DFT results

| compound | symmetry | method | result |
|---|---|---|---|
| Co3V8O24 | P-1 | r2SCAN+U | unit-cell volume 397.9 Å³; number of atoms in the cell 35 |
| MoSnS2Se2 | C2/m | rVV10 | unit cell volume (Z = 2) 276.6 Å³ |
| As4Nb2O20WZr | P4, tetragonal | r2SCAN meta-GGA | cell volume 355.0 Å³; number of formula units Z 1 |
| InNaSe2 | R-3m, rhombohedral | GGA-PBE | volume of the conventional unit cell (hexagonal axes) 299.1 Å³; number of formula units Z 3; volume per atom 24.93 Å³ |
| cesium hexaiodotitanate | Fm-3m, cubic | rev-vdW-DF2 | unit cell volume (Z = 4) 1481 Å³ |
| Ag4TaW3 | Im-3m, cubic | PET-OMat-S (machine-learned potential) | unit cell volume 270.1 Å³; number of atoms in the cell 16; volume per atom 16.88 Å³ |
| Ba2LaCoO6 | Fm-3m | GAM | cell volume V 617.3 Å³; number of formula units Z 4 |
| W3Co3N | Fd-3m | r2SCAN meta-GGA | conventional cell volume (112 atoms) 1331 Å³ |
| AlNbO4 | Imm2 | SevenNet-0 (machine-learned potential) | cell volume V (Z = 2) 206.8 Å³ |
| Bi2GaZr5 | Cmcm, orthorhombic | r2SCAN+rVV10 | cell volume V 717.4 Å³; number of atoms in the cell 32 |
| Ag3Cu4Rh | I4/mmm, tetragonal | MACE-MPA-0 (machine-learned potential) | cell volume V 233.4 Å³; number of formula units Z 2; volume per atom 14.59 Å³ |
| HfNbPtS6 | P3m1, trigonal | rev-vdW-DF2 | volume of the unit cell (9 atoms) 179.8 Å³ |
| sodium sulfhydrate | R3m, rhombohedral | PBEsol+D3(BJ) | cell volume V (hexagonal axes, 9 atoms) 139.8 Å³ |
| Hg2Pb3Te6Zn | Cmmm, orthorhombic | r2SCAN meta-GGA | cell volume V 747.3 Å³; number of atoms in the cell 24; volume per atom 31.14 Å³ |
| HfNbO8Ti2 | Cmm2, orthorhombic | MACE-MPA-0 (machine-learned potential) | unit cell volume 281.5 Å³; number of atoms in the cell 24 |
| PdCu2Zn2 | R-3m | r2SCAN meta-GGA | volume of the unit cell (hexagonal axes, 15 atoms) 195.0 Å³ |
| Cu2NdO4 | C2/c, monoclinic | GGA-PBE | cell volume (28 atoms) 334.9 Å³ |
| PbSeTe5Zn5 | P3m1, trigonal | GGA-PBE | cell volume V (Z = 1) 371.6 Å³ |
| A15 Mo3Os | - | optB86b-vdW | conventional cell volume 122.8 Å³; number of atoms in the cell 8; volume per atom 15.35 Å³ |
| BiPZn | P3m1, trigonal | HSE12 | volume of the unit cell (Z = 1) 63.85 Å³ |
| Cu3Nb4S8 | P2/m | r2SCAN+rVV10 | volume of the conventional unit cell (15 atoms) 241.1 Å³ |
| MnNa6S4 | P63mc, hexagonal | r2SCAN meta-GGA | cell volume 480.7 Å³; number of formula units Z 2 |
| scandium monotelluride | P-6m2, hexagonal | optB88-vdW | cell volume 51.70 Å³; number of formula units Z 1 |
| Ca2N3P | Cmce, orthorhombic | r2SCAN+rVV10 | unit cell volume 596.2 Å³; number of atoms in the cell 48 |
| F2O3Te2 | P-1, triclinic | PET-MAD-S 1.6+D3(BJ) (machine-learned potential) | unit cell volume (Z = 2) 196.9 Å³ |
| Al4Mo | I4/m, tetragonal | PET-OMat-S (machine-learned potential) | cell volume 153.6 Å³; number of formula units Z 2 |
| LaSeSn | P4/nmm, tetragonal | r2SCAN meta-GGA | cell volume V (6 atoms) 171.9 Å³ |
| SnW3 | Pm-3n, cubic | optPBE-vdW | cell volume (8 atoms) 137.1 Å³ |
| As2Bi6Ge3Sb | C2/m, monoclinic | r2SCAN meta-GGA | unit-cell volume (Z = 2) 658.3 Å³ |
| O8SnW2 | C2/c, monoclinic | r2SCAN+U | unit cell volume 556.2 Å³; number of formula units Z 4 |
| C8H16N2O8S2 | P-1, triclinic | PET-MAD-S 1.6+D3(BJ) (machine-learned potential) | unit-cell volume (36 atoms) 319.7 Å³ |
| C17Fe5O16Pt | P-1, triclinic | r2SCAN+rVV10 | unit cell volume (78 atoms) 1094 Å³ |